Calculated properties

ordered Cd0.2Hg0.6Zn0.2Se in Imm2, No. 44, (100) surface plane, 8.5 Å thick layer by SG4 → surface electron affinity 4.5 eV
Ag3YP2S8 in C2/c, No. 15, (100) surface plane, top layer S, then Ag, S and S, from the bulk band edges by r2SCAN → surface electron affinity 3.8 eV
rhombohedral BiFeO3 in R3c, (11-20) surface, ending in O over O and O, from the bulk band edges by HSE06 → surface electron affinity 3.9 eV
ordered Sn0.5Ge0.5Te, nanosheet, bilayer, one layer rotated by 180°, Sn over deeper-lying Te by mTASK (remark: doubtful) → electron affinity 4.6 eV
double perovskite Ba2ScNbO6 in Fm-3m, (110) surface, ending in half a plane of O over half a plane of O and Ba2ScNbO2, from the bulk band edges by HSE06 → surface electron affinity 2.9 eV
ordered W0.5Mo0.5F3 in R-3, No. 148, (01-12) surface plane, top layer 2 F, then WMo, from the bulk band edges by r²SCAN+U → surface electron affinity 2.4 eV
gallium molybdenum oxide (GaMoO4) in I41md, No. 109, (310) surface plane, top layer 2 O, then 2 O, GaMo and 2 O, from the bulk band edges by r²SCAN+U → surface electron affinity 4.8 eV
ordered Ca2Ge0.5Si0.5 in R-3m, No. 166, (0001) surface plane, top layer Ca, then Ge, from the bulk band edges by r2SCAN → surface electron affinity 2.2 eV